Computed values

When NbCs2SeBr5 (I4mm, no. 107) is calculated with r²SCAN+rVV10, the CBM effective mass is 1.80 m_e.
When RuO4 (C2/c) (-1% biaxial strain in the (001) plane) is calculated with LDA, the CBM effective mass is 2.88 m_e.
When Al6Te2Se3S (P3m1, no. 156) (biaxial ε∥ = +2%, (0001) plane) is calculated with rev-vdW-DF2, the CBM effective mass is 0.40 m_e.
When Y4Na5Si4O16F (I-4, no. 82) is calculated with r²SCAN, the CBM effective mass is 0.54 m_e.